Computed values

[r2SCAN] InPd₂Sc₆ (Immm): energy above hull (E_hull) = 38 meV per atom, atomization energy per atom = 4.42 eV/atom, DOS at the Fermi level = 0.77 per eV per atom, Sommerfeld parameter γ from the bare DOS at E_F = 16.20 mJ/(mol K²), crystal density = 5.05 g/cc
[r2SCAN] Zr3NbAl2C2 (P3m1): energy above hull (E_hull) = 66 meV per atom, atomization energy per atom = 6.44 eV/atom, DOS at the Fermi level = 0.37 per eV per atom, Sommerfeld parameter γ from the bare DOS at E_F = 6.96 mJ/(mol K²), crystal density = 5.57 g/cc
[r2SCAN] GaAg₃Sr₂ (Fmmm): energy above hull (E_hull) = 60 meV per atom, atomization energy per atom = 2.81 eV/atom, DOS at the Fermi level = 0.73 per eV per atom, Sommerfeld parameter γ from the bare DOS at E_F = 10.26 mJ/(mol K²), crystal density = 5.94 g/cc
[r2SCAN] elemental silicon (Si) (C2/m): C_v(50 K) = 2.4 J/(mol K), C_v(100 K) = 7.5 J/(mol K), C_v(200 K) = 15.7 J/(mol K), C_v(298 K) = 19.8 J/(mol K), C_v(600 K) = 23.5 J/(mol K), C_v(1000 K) = 24.4 J/(mol K) [lab value: Si (Fd-3m): heat capacity = 19.7 J/(mol K) (298 K)]
[r2SCAN+rVV10] tantalum tetratelluride (TaTe4) (P4/ncc): vibrational entropy at 50 K = 31.5 J/(mol K), vibrational entropy at 100 K = 86.5 J/(mol K), vibrational entropy at 200 K = 162.0 J/(mol K), vibrational entropy at 298 K = 210.0 J/(mol K), vibrational entropy at 600 K = 295.5 J/(mol K), vibrational entropy at 1000 K = 359.0 J/(mol K)
[r2SCAN+U] IrMn₂Ba₃O₉ (R-3m): C_v(50 K) = 63 J/(mol K), C_v(100 K) = 138 J/(mol K), C_v(200 K) = 248 J/(mol K), C_v(298 K) = 302 J/(mol K), C_v(600 K) = 352 J/(mol K), C_v(1000 K) = 366 J/(mol K)
[r2SCAN] TaZrSi (I4/mmm): energy above hull (E_hull) = 17 meV per atom, atomization energy per atom = 6.87 eV/atom, DOS at the Fermi level = 0.45 per eV per atom, Sommerfeld parameter γ from the bare DOS at E_F = 3.18 mJ/(mol K²), crystal density = 9.16 g/cc, formation enthalpy with spin-orbit coupling = -0.764 eV/atom
[r2SCAN] Au₅Ag₃Sr₄ (Pm): energy above hull (E_hull) = 0.0 meV per atom, atomization energy per atom = 3.37 eV/atom, DOS at the Fermi level = 0.30 per eV per atom, Sommerfeld parameter γ from the bare DOS at E_F = 8.4 mJ/(mol K²), crystal density = 9.24 g/cc, formation enthalpy with spin-orbit coupling = -0.626 eV/atom